Calculated properties

Formula	Symmetry	Functional	Result
Ca₂KRbSb₂	P4mm, #99	HSE06 hybrid DFT	cell volume V (6 atoms) 242.5 Å³; volume per atom 40.41 Å³
PPdRu	F4̄3m, #216	r2SCAN+rVV10	cell volume V (Z = 4) 170.9 Å³; volume per atom 14.24 Å³